{"formula": "ordered In₀.₇₅Ga₀.₂₅TeI", "sg": "P1", "xc": "optPBE-vdW", "enthalpy of formation [eV/atom]": -0.6}
{"formula": "Cs2 S1 Se1 Si1 Te1", "sg": "C2/m", "xc": "r²SCAN+rVV10 shifted to the HSE06 gap", "index of refraction for b-polarized light (589 nm)": 1.99, "refractive index at 589 nm for light polarized at 50° to a": 2.14, "n(589 nm) at 14° from c": 2.26}